Simulation summary

## glassy (In2O3)0.626(SnO2)0.374
r2SCAN+rVV10 results
remark: a learned potential made the glass
vibrational entropy at 300 K: 2.63 k_B per atom
zero-point energy: 62.1 meV/atom

## glassy 69.4SiO2-10.8B2O3-3.1BaO-10.4Na2O-6.3K2O (mol%)
r2SCAN+rVV10 results
remark: a learned potential made the glass
vibrational entropy at 300 K: 2.08 k_B per atom
zero-point energy: 97.0 meV/atom

## a-Fe65Ge35
r2SCAN meta-GGA results
remark: a learned potential made the glass
vibrational entropy at 300 K: 3.91 k_B per atom
zero-point energy: 33.0 meV/atom

## amorphous Si62Al18P13Mg7 oxide
r2SCAN+rVV10 results
remark: a learned potential made the glass
vibrational entropy at 300 K: 1.74 k_B per atom
zero-point energy: 102 meV/atom

## glassy Ge31Se69
r2SCAN+rVV10 results
remark: a learned potential made the glass
vibrational entropy at 300 K: 4.77 k_B per atom
zero-point energy: 28.8 meV/atom

## amorphous Fe72B23Al5
r2SCAN meta-GGA results
remark: a learned potential made the glass
vibrational entropy at 300 K: 2.84 k_B per atom
zero-point energy: 52.1 meV/atom

## glassy Si0.65Y0.27Al0.08O1.327N0.332
r2SCAN+rVV10 results
remark: a learned potential made the glass
vibrational entropy at 300 K: 1.82 k_B per atom
zero-point energy: 93.8 meV/atom

## glassy (HfO2)0.53(MgO)0.47
r2SCAN+rVV10 results
remark: a learned potential made the glass
vibrational entropy at 300 K: 2.26 k_B per atom
zero-point energy: 69.2 meV/atom

## glassy (HfO2)0.65(BaO)0.35
r2SCAN+rVV10 results
remark: a learned potential made the glass
vibrational entropy at 300 K: 2.91 k_B per atom
zero-point energy: 59.0 meV/atom

## glassy As17Sb13Te26Se44
r2SCAN+rVV10 results
remark: a learned potential made the glass
vibrational entropy at 300 K: 5.52 k_B per atom
zero-point energy: 21.7 meV/atom

## amorphous Ga18S49Se33
r2SCAN+rVV10 results
remark: a learned potential made the glass
vibrational entropy at 300 K: 4.29 k_B per atom
zero-point energy: 35.5 meV/atom

## a-Co64B27P9
r2SCAN meta-GGA results
remark: a learned potential made the glass
vibrational entropy at 300 K: 2.68 k_B per atom
zero-point energy: 55.7 meV/atom

## glassy Si74N26 (at.%, density 2.586 g/cm³)
r2SCAN+rVV10 results
remark: a learned potential made the glass
vibrational entropy at 300 K: 1.91 k_B per atom
zero-point energy: 80.3 meV/atom

## amorphous Si28Ge19Se40S13
r2SCAN+rVV10 results
remark: a learned potential made the glass
vibrational entropy at 300 K: 3.93 k_B per atom
zero-point energy: 40.5 meV/atom

## amorphous 60La2O3·40MgO
r2SCAN+rVV10 results
remark: a learned potential made the glass
vibrational entropy at 300 K: 3.01 k_B per atom
zero-point energy: 52.0 meV/atom

## a-Fe77Zr11B12
r2SCAN meta-GGA results
remark: a learned potential made the glass
vibrational entropy at 300 K: 3.38 k_B per atom
zero-point energy: 41.8 meV/atom

## amorphous Si37B34P29 oxide
r2SCAN+rVV10 results
remark: a learned potential made the glass
vibrational entropy at 300 K: 1.65 k_B per atom
zero-point energy: 113 meV/atom

## glassy (ZrO2)0.693(Ta2O5)0.307
r2SCAN+rVV10 results
remark: a learned potential made the glass
vibrational entropy at 300 K: 2.36 k_B per atom
zero-point energy: 70.0 meV/atom

## glassy (HfO2)0.87(ZrO2)0.13
r2SCAN+rVV10 results
remark: a learned potential made the glass
vibrational entropy at 300 K: 2.42 k_B per atom
zero-point energy: 67.6 meV/atom

## glassy Ge35As31Te34
r2SCAN+rVV10 results
remark: a learned potential made the glass
vibrational entropy at 300 K: 5.06 k_B per atom
zero-point energy: 24.4 meV/atom

## amorphous Ta61Mg39 oxide
r2SCAN+rVV10 results
remark: a learned potential made the glass
vibrational entropy at 300 K: 2.31 k_B per atom
zero-point energy: 72.3 meV/atom

## glassy (PbO)0.556(Bi2O3)0.111(BaO)0.111(TeO2)0.222
r2SCAN+rVV10 results
remark: a learned potential made the glass
vibrational entropy at 300 K: 3.87 k_B per atom
zero-point energy: 46.7 meV/atom

## a-Fe68Nb12Co8B12
r2SCAN meta-GGA results
remark: a learned potential made the glass
vibrational entropy at 300 K: 3.26 k_B per atom
zero-point energy: 43.1 meV/atom

## glassy B0.53Si0.47O0.779N0.637
r2SCAN+rVV10 results
remark: a learned potential made the glass
vibrational entropy at 300 K: 1.35 k_B per atom
zero-point energy: 122 meV/atom

## glassy (Ga2O3)0.379(In2O3)0.234(SnO2)0.387
r2SCAN+rVV10 results
remark: a learned potential made the glass
vibrational entropy at 300 K: 2.42 k_B per atom
zero-point energy: 67.5 meV/atom

## amorphous Al56Si23Ca21 oxide
r2SCAN+rVV10 results
remark: a learned potential made the glass
vibrational entropy at 300 K: 1.82 k_B per atom
zero-point energy: 89.2 meV/atom

## amorphous Al76Zr24 oxynitride with 40% N
r2SCAN+rVV10 results
remark: a learned potential made the glass
vibrational entropy at 300 K: 1.71 k_B per atom
zero-point energy: 86.2 meV/atom

## glassy (HfO2)0.65(PbO)0.25(SiO2)0.1
r2SCAN+rVV10 results
remark: a learned potential made the glass
vibrational entropy at 300 K: 2.72 k_B per atom
zero-point energy: 65.7 meV/atom

## a-Co48Fe30P22
r2SCAN meta-GGA results
remark: a learned potential made the glass
vibrational entropy at 300 K: 3.32 k_B per atom
zero-point energy: 41.1 meV/atom

## a-Fe43Co32B25
r2SCAN meta-GGA results
remark: a learned potential made the glass
vibrational entropy at 300 K: 2.86 k_B per atom
zero-point energy: 51.5 meV/atom

## a-SiYAlOxNy (Si:Y:Al = 81:14:5, O:N = 81:19)
r2SCAN+rVV10 results
remark: a learned potential made the glass
vibrational entropy at 300 K: 1.68 k_B per atom
zero-point energy: 99.9 meV/atom

## glassy (ZrO2)0.588(Bi2O3)0.176(PbO)0.235
r2SCAN+rVV10 results
remark: a learned potential made the glass
vibrational entropy at 300 K: 2.98 k_B per atom
zero-point energy: 57.1 meV/atom